First-principles data

We ran r²SCAN on YbAlPO (#26) and found that its cell volume is 149.0 Å³, its number of formula units Z is 2 and its volume per atom is 18.62 Å³.

We ran r2SCAN+rVV10 on ordered TiSe₁.₂₅S₀.₇₅ (#6) and found that its unit cell volume (12 atoms) is 256.7 Å³.

We ran MACE-MPA-0 (machine-learned potential) on CeCu₂BiO₂Se₂ (#99) and found that its unit cell volume (8 atoms) is 142.1 Å³ and its volume per atom is 17.76 Å³.

When V₃Cr₅ (#229) is calculated with PET-OMat-S (machine-learned potential), the unit cell volume is 194.2 Å³ and the number of formula units Z is 2.

We ran r²SCAN on Ti3VPd (Ima2) and found that its unit-cell volume is 322.4 Å³, its number of formula units Z is 4 and its volume per atom is 16.12 Å³.

When BeCd2HgTe4 (I-42m) is calculated with HSE06, the unit cell volume (Z = 2) is 503.6 Å³ and the volume per atom is 31.48 Å³.

We ran MS2 on AgBiP2Se6 (R-3) and found that its unit-cell volume (hexagonal axes) is 1631 Å³ and its number of atoms in the cell is 60.

When Ti₅Mo₄Al (#123) is calculated with HSE06, the volume of the unit cell is 157.8 Å³ and the number of atoms in the cell is 10.

We ran rev-vdW-DF2 on PtSiCSn (P3m1) and found that its unit-cell volume (8 atoms) is 131.4 Å³.

When RbSr₃AsSe₂ (#123) is calculated with GGA-PBEsol, the unit-cell volume is 250.2 Å³, the number of formula units Z is 1 and the volume per atom is 35.74 Å³.

We ran r²SCAN on ZrTe2O8 (P2/c) and found that its unit cell volume (22 atoms) is 284.0 Å³.

When ZnGa2Se2S2 (Pm) is calculated with rev-vdW-DF2, the conventional cell volume (Z = 2) is 306.8 Å³.

When Cs₂P₂S₆ (#71) is calculated with r²SCAN, the cell volume (20 atoms) is 632.0 Å³ and the volume per atom is 31.60 Å³.

When Ag₂BeSiO₄ (#7) is calculated with r²SCAN, the unit cell volume is 178.9 Å³, the number of formula units Z is 2 and the volume per atom is 11.18 Å³.

We ran MACE-MPA-0 (machine-learned potential) on Fe₂Pt₂Co₃ (#139) and found that its cell volume V is 179.7 Å³, its number of atoms in the cell is 14 and its volume per atom is 12.83 Å³.

When BSb (P63/mmc) is calculated with rev-vdW-DF2, the cell volume is 92.74 Å³, the number of atoms in the cell is 4 and the volume per atom is 23.18 Å³.

We ran HISS on Re₂GaC (#160) and found that its unit cell volume (hexagonal axes) is 145.4 Å³ and its number of atoms in the cell is 12.

When 3R-NbS₂ is calculated with optB88-vdW, the unit cell volume (hexagonal axes) is 178.7 Å³, the number of atoms in the cell is 9 and the volume per atom is 19.86 Å³.

When Sc₂Rh₂Al (#71) is calculated with r²SCAN, the unit cell volume (Z = 2) is 175.2 Å³.

When ZrReS₂Te₂ (#187) is calculated with r2SCAN+D3(BJ), the unit-cell volume (Z = 1) is 137.3 Å³.

When CrAlB₃ (#8) is calculated with GGA-PBEsol, the cell volume V (Z = 2) is 89.56 Å³.

When V₂CrPd₆ (#69) is calculated with r²SCAN, the volume of the unit cell (36 atoms) is 525.2 Å³.

When SrCoPdO₆ (#162) is calculated with CHGNet 0.3.0 (machine-learned potential), the volume of the unit cell (Z = 2) is 240.3 Å³.

When Cu₂Si (#189) is calculated with r²SCAN, the unit cell volume is 108.4 Å³, the number of atoms in the cell is 9 and the volume per atom is 12.04 Å³.

When ThRhSb (#62) is calculated with r²SCAN, the volume of the conventional unit cell (Z = 4) is 288.8 Å³.

We ran r²SCAN on SnS (I4/m) and found that its cell volume is 486.6 Å³, its number of atoms in the cell is 16 and its volume per atom is 30.41 Å³.

When spinel MgGa2O4 (Fd-3m) is calculated with GGA-PBEsol, the unit cell volume is 585.3 Å³ and the number of atoms in the cell is 56.

We ran r²SCAN on MgSc₂WTe₆ (#2) and found that its cell volume V is 1144 Å³, its number of formula units Z is 4 and its volume per atom is 28.60 Å³.

When cubic perovskite KCdF₃ is calculated with GGA-PBEsol, the cell volume (5 atoms) is 84.07 Å³ and the volume per atom is 16.81 Å³.

When CaLa2RhO6 (P21/c) is calculated with r²SCAN, the conventional cell volume is 273.0 Å³ and the number of atoms in the cell is 20.

When MnPbO₄ (#65) is calculated with LDA+U, the unit cell volume is 138.3 Å³, the number of atoms in the cell is 12 and the volume per atom is 11.52 Å³.

We ran r²SCAN on AgGaGeSeS3 (P1) and found that its unit cell volume (Z = 1) is 165.0 Å³.